First-principles data

Q: What does MACE-MPA-0 (machine-learned potential) give for orthorhombic SrHfMn2Ga10 in Pmmm, orthorhombic?
A: The unit cell volume is 255.5 Å³, the number of formula units Z is 1 and the volume per atom is 18.25 Å³.

Task: estimate the r2SCAN result for KBiClF3 in Pbca.
Answer: conventional cell volume (Z = 8) 913.9 Å³ and volume per atom 19.04 Å³

Q: What does r2SCAN give for Cu2MnAl Heusler alloy in Fm-3m?
A: The cell volume (16 atoms) is 206.1 Å³ and the volume per atom is 12.88 Å³.

Q: What does r2SCAN give for hexagonal RbTe in P-62m, hexagonal?
A: The unit cell volume is 581.8 Å³ and the number of atoms in the cell is 12.

Task: estimate the SG4 result for cubic Na3SeO4H in P-43m, cubic.
Answer: cell volume 131.0 Å³, number of formula units Z 1 and volume per atom 14.56 Å³

Task: estimate the r2SCAN result for Sc12Pt6Bi in Im-3.
Answer: cell volume (38 atoms) 816.6 Å³ and volume per atom 21.49 Å³

Task: estimate the SevenNet-0 (machine-learned potential) result for orthorhombic BaMnF4 in Cmc21, orthorhombic (remark: not the ground state).
Answer: unit-cell volume (24 atoms) 404.2 Å³ and volume per atom 16.84 Å³

Q: What does SevenNet-0 (machine-learned potential) give for ScAlInGaO6 in R3?
A: The cell volume V (hexagonal axes) is 327.2 Å³, the number of formula units Z is 3 and the volume per atom is 10.91 Å³.

Task: estimate the WC result for NiAs-type MgSe in P63/mmc, hexagonal.
Answer: conventional cell volume 83.05 Å³, number of formula units Z 2 and volume per atom 20.76 Å³

Q: What does r2SCAN give for monoclinic Li2AuF5 in C2/c, monoclinic?
A: The cell volume is 459.2 Å³ and the number of formula units Z is 4.

Task: estimate the PBEsol result for monoclinic Ag3BiSe4 in Pc, monoclinic.
Answer: unit-cell volume (16 atoms) 434.0 Å³ and volume per atom 27.12 Å³

Task: estimate the r2SCAN result for Hf3TiCN3 in Immm.
Answer: unit cell volume (16 atoms) 181.7 Å³ and volume per atom 11.36 Å³

Q: What does PBEsol give for tetragonal NbAs in I41md, tetragonal?
A: The unit cell volume is 137.2 Å³ and the number of formula units Z is 4.

Task: estimate the r2SCAN+rVV10 result for CaBrCl in Pca21.
Answer: unit cell volume (Z = 4) 317.5 Å³

Q: What does PBE give for cubic LiPdIn2 in Fm-3m, cubic?
A: The cell volume (16 atoms) is 292.6 Å³.

Q: What does r2SCAN give for Ti2AuN MAX phase?
A: The volume of the conventional unit cell (8 atoms) is 106.6 Å³.